{"formula": "GdSi", "sg": "Pnma", "xc": "BLYP", "unit cell volume (8 atoms) [Å³]": 187.4, "volume per atom [Å³]": 23.42}
{"formula": "sulvanite-type Cu3TaSe4", "sg": "#215", "xc": "r2SCAN+rVV10", "unit cell volume [Å³]": 176.9, "number of atoms in the cell": 8}
{"formula": "MoWO6", "sg": "#2", "xc": "HISS", "unit cell volume [Å³]": 216.3, "number of formula units Z": 2}
{"formula": "Hf2Ir", "sg": "#227", "xc": "r2SCAN meta-GGA", "unit cell volume [Å³]": 1882, "number of formula units Z": 32, "volume per atom [Å³]": 19.60}
{"formula": "ScRh2Ge2", "sg": "#139", "xc": "r2SCAN meta-GGA", "unit cell volume (10 atoms) [Å³]": 165.6}
{"formula": "beta-brass (CuZn)", "sg": "Pm-3m", "xc": "MACE-MPA-0 (machine-learned potential)", "unit cell volume (2 atoms) [Å³]": 26.03}
{"formula": "Rb2HfSeS2", "sg": "Cmcm", "xc": "r2SCAN+rVV10", "unit cell volume [Å³]": 739.7, "number of atoms in the cell": 24}
{"formula": "ZnCN2", "sg": "#166", "xc": "vdW-DF-cx", "unit cell volume (hexagonal axes, Z = 3) [Å³]": 128.0}
{"formula": "Na4Sc3UTe8", "sg": "#166", "xc": "r2SCAN+rVV10", "unit cell volume (hexagonal axes, 48 atoms) [Å³]": 1420, "volume per atom [Å³]": 29.59}
{"formula": "SrCu3Al2", "sg": "#191", "xc": "HSE06 hybrid DFT", "unit cell volume [Å³]": 105.7, "number of formula units Z": 1}
{"formula": "Zr5Au3", "sg": "#123", "xc": "r2SCAN meta-GGA", "unit cell volume [Å³]": 166.6, "number of atoms in the cell": 8}
{"formula": "CuCrO2", "sg": "#166", "xc": "GGA-PBE", "remark": "not the ground state", "unit cell volume (hexagonal axes, Z = 3) [Å³]": 135.0}
{"formula": "V2CuGa", "sg": "P21/m", "xc": "r2SCAN meta-GGA", "unit cell volume (8 atoms) [Å³]": 105.3, "volume per atom [Å³]": 13.16}
{"formula": "ordered W0.5Mo0.5S1.25Se0.75", "sg": "#6", "xc": "PBE+D3(BJ)", "unit cell volume [Å³]": 220.2, "number of atoms in the cell": 12}
{"formula": "IrRh4", "sg": "#87", "xc": "BLYP", "unit cell volume [Å³]": 149.3, "number of formula units Z": 2}
{"formula": "TaPt2Al", "sg": "#123", "xc": "PET-OMat-S (machine-learned potential)", "unit cell volume (Z = 1) [Å³]": 61.83}